Computed values

At the r2SCAN level, Cu6GeNbS8 [P63mc, hexagonal] shows an elastic constant C11 of 97.1 GPa, an elastic constant C12 of 51.8 GPa, an elastic constant C13 of 43.3 GPa, an elastic constant C33 of 117 GPa and an elastic constant C44 of 22.3 GPa.

According to r2SCAN, BSc2SnZr [P4/mmm, tetragonal] has an elastic constant C11 of 221 GPa, an elastic constant C12 of 35.7 GPa, an elastic constant C13 of 33.3 GPa, an elastic constant C33 of 255 GPa, an elastic constant C44 of 68.8 GPa and an elastic constant C66 of 69.8 GPa.

At the r2SCAN level, CuGeSi2Sr2 [Fmmm, orthorhombic] shows an elastic constant C11 of 166 GPa, an elastic constant C12 of 22.0 GPa, an elastic constant C13 of 31.8 GPa, an elastic constant C22 of 107 GPa, an elastic constant C23 of 20.0 GPa and an elastic constant C33 of 169 GPa.

At the r²SCAN+rVV10 level, ThAsTe [P4/nmm] shows an elastic constant C11 of 127 GPa, an elastic constant C12 of 57.5 GPa, an elastic constant C13 of 61.1 GPa, an elastic constant C33 of 120 GPa, an elastic constant C44 of 45.4 GPa and an elastic constant C66 of 41.1 GPa.

According to r2SCAN, Sc4SiTe3 [P2/c, monoclinic] has an elastic constant C46 of 10.0 GPa.

According to r2SCAN, AuRh2Ta [P4/mmm, tetragonal] has an elastic constant C11 of 381 GPa, an elastic constant C12 of 171 GPa, an elastic constant C13 of 211 GPa, an elastic constant C33 of 378 GPa, an elastic constant C44 of 158 GPa and an elastic constant C66 of 135 GPa.

According to r2SCAN, GaPt2SbZr2 [I-42d, tetragonal] has an elastic constant C11 of 218 GPa, an elastic constant C12 of 112 GPa, an elastic constant C13 of 110 GPa, an elastic constant C33 of 215 GPa, an elastic constant C44 of 74.4 GPa and an elastic constant C66 of 74.4 GPa.

At the r2SCAN level, Al2Ni6Sc3 [Im-3m, cubic] shows an elastic constant C11 of 189 GPa, an elastic constant C12 of 91.7 GPa and an elastic constant C44 of 89.8 GPa.

At the r2SCAN level, AlCa2Rh5Si2 [P4/mbm, tetragonal] shows an elastic constant C11 of 226 GPa, an elastic constant C12 of 113 GPa, an elastic constant C13 of 112 GPa, an elastic constant C33 of 201 GPa, an elastic constant C44 of 70.6 GPa and an elastic constant C66 of 79.1 GPa.

According to r²SCAN+rVV10 and r²SCAN, Ba5Ga4S7Te4 [Imm2, orthorhombic] has an elastic constant C11 of 84.7 GPa, an elastic constant C12 of 30.6 GPa, an elastic constant C13 of 22.2 GPa, an elastic constant C22 of 52.0 GPa, an elastic constant C23 of 27.3 GPa and an elastic constant C33 of 62.6 GPa.

At the r²SCAN+U level, O2V [Cc, monoclinic] shows an elastic constant C46 of 11.4 GPa.

At the r2SCAN level, Co2Pt3 [I4/mmm, tetragonal] shows an elastic constant C11 of 467 GPa, an elastic constant C12 of 99.9 GPa, an elastic constant C13 of 172 GPa, an elastic constant C33 of 324 GPa, an elastic constant C44 of 108 GPa and an elastic constant C66 of 50.0 GPa.

According to r2SCAN, La3Y2 [R-3m, rhombohedral] has an elastic constant C11 of 61.1 GPa, an elastic constant C12 of 14.4 GPa, an elastic constant C13 of 8.9 GPa, an elastic constant C33 of 65.9 GPa, an elastic constant C44 of 20.0 GPa and an elastic constant C14 of -10.1 GPa.

At the r2SCAN level, Ca2ZnZrS5 [Cmc21] shows an elastic constant C44 of 23.2 GPa, an elastic constant C55 of 31.7 GPa and an elastic constant C66 of 32.3 GPa.

At the r²SCAN+rVV10 level, Cl2OSc2 [C2/m, monoclinic] shows an elastic constant C44 of 40.9 GPa, an elastic constant C55 of 9.4 GPa, an elastic constant C66 of 9.8 GPa, an elastic constant C15 of 0.4 GPa, an elastic constant C25 of -3.3 GPa and an elastic constant C35 of -7.7 GPa.

At the r2SCAN level, AlPd2Y2 [C2/c, monoclinic] shows an elastic constant C46 of 5.6 GPa.

According to r2SCAN, Ti3SnC [Cmcm] has an elastic constant C11 of 277 GPa, an elastic constant C12 of 87.4 GPa, an elastic constant C13 of 83.8 GPa, an elastic constant C22 of 167 GPa, an elastic constant C23 of 107 GPa and an elastic constant C33 of 296 GPa.

At the r²SCAN+U level, CoFe2O24P6V3 [P1, triclinic] shows an elastic constant C11 of 192 GPa, an elastic constant C12 of 119 GPa, an elastic constant C13 of 110 GPa, an elastic constant C22 of 196 GPa, an elastic constant C23 of 101 GPa and an elastic constant C33 of 212 GPa.

According to r2SCAN, MgCoSb [P4/nmm] has an elastic constant C11 of 159 GPa, an elastic constant C12 of 35.2 GPa, an elastic constant C13 of 41.6 GPa, an elastic constant C33 of 160 GPa, an elastic constant C44 of 31.6 GPa and an elastic constant C66 of 46.0 GPa.

According to r²SCAN+U, LaMoO4 [C2/c, monoclinic] has an elastic constant C11 of 211 GPa, an elastic constant C12 of 75.5 GPa, an elastic constant C13 of 100 GPa, an elastic constant C22 of 183 GPa, an elastic constant C23 of 104 GPa and an elastic constant C33 of 251 GPa.

At the r²SCAN+rVV10 level, La4S3Sb [Pmmm, orthorhombic] shows an elastic constant C11 of 130 GPa, an elastic constant C12 of 20.5 GPa, an elastic constant C13 of 79.4 GPa, an elastic constant C22 of 184 GPa, an elastic constant C23 of 20.8 GPa and an elastic constant C33 of 131 GPa.

According to r²SCAN+rVV10, BiMnSe2 [R-3m, rhombohedral] has an elastic constant C11 of 84.3 GPa, an elastic constant C12 of 40.7 GPa, an elastic constant C13 of 33.5 GPa, an elastic constant C33 of 187 GPa, an elastic constant C44 of 4.2 GPa and an elastic constant C14 of 3.0 GPa.

According to r2SCAN, BaO3Ru [P3m1, trigonal] (remark: elastically unstable) has an elastic constant C11 of 130 GPa, an elastic constant C12 of 47.4 GPa, an elastic constant C13 of 12.5 GPa, an elastic constant C33 of 243 GPa, an elastic constant C44 of -0.6 GPa and an elastic constant C14 of -1.3 GPa.

According to r²SCAN+rVV10, C2H4LiNaO5 [P-1] has an elastic constant C11 of 29.8 GPa, an elastic constant C12 of 17.0 GPa, an elastic constant C13 of 18.4 GPa, an elastic constant C22 of 52.1 GPa, an elastic constant C23 of 26.7 GPa and an elastic constant C33 of 50.0 GPa.

At the r²SCAN+U level, CrVO4-type FeO4P shows an elastic constant C11 of 308 GPa, an elastic constant C12 of 88.2 GPa, an elastic constant C13 of 76.3 GPa, an elastic constant C22 of 175 GPa, an elastic constant C23 of 46.8 GPa and an elastic constant C33 of 158 GPa.

According to r2SCAN, Cu4GaSi3Sr2 [P-4m2, tetragonal] has an elastic constant C11 of 163 GPa, an elastic constant C12 of 23.9 GPa, an elastic constant C13 of 65.7 GPa, an elastic constant C33 of 133 GPa, an elastic constant C44 of 61.1 GPa and an elastic constant C66 of 40.5 GPa.

At the r2SCAN level, Y5Ru4Pt [P4/mmm] shows an elastic constant C11 of 212 GPa, an elastic constant C12 of 73.1 GPa, an elastic constant C13 of 76.0 GPa, an elastic constant C33 of 208 GPa, an elastic constant C44 of 40.5 GPa and an elastic constant C66 of 41.7 GPa.

At the r2SCAN level, Ti5C4O [C2/m] shows an elastic constant C46 of 2.7 GPa.

At the r2SCAN level, spinel CdCr2S4 [Fd-3m, cubic] shows an elastic constant C11 of 119 GPa, an elastic constant C12 of 74.4 GPa and an elastic constant C44 of 46.0 GPa.

At the r2SCAN level, As4Ni4TiZr2 [Pm, monoclinic] shows an elastic constant C44 of 78.2 GPa, an elastic constant C55 of 59.6 GPa, an elastic constant C66 of 73.4 GPa, an elastic constant C15 of -1.4 GPa, an elastic constant C25 of -6.1 GPa and an elastic constant C35 of -11.8 GPa.

At the r2SCAN level, Fe2Ni9Sn [P4/mmm, tetragonal] shows an elastic constant C11 of 286 GPa, an elastic constant C12 of 157 GPa, an elastic constant C13 of 159 GPa, an elastic constant C33 of 277 GPa, an elastic constant C44 of 127 GPa and an elastic constant C66 of 131 GPa.

According to r2SCAN, FePrSi [P4/nmm, tetragonal] has an elastic constant C11 of 138 GPa, an elastic constant C12 of 36.1 GPa, an elastic constant C13 of 57.7 GPa, an elastic constant C33 of 93.3 GPa, an elastic constant C44 of 30.4 GPa and an elastic constant C66 of 64.4 GPa.